Computed values

NbB2 in R-3m by DFT (r2SCAN) => unit cell volume (hexagonal axes) 177.7 Å³, number of atoms in the cell 18, volume per atom 9.870 Å³
AlBAsSb in R3m by DFT-PBE => unit cell volume (hexagonal axes) 254.2 Å³, number of atoms in the cell 12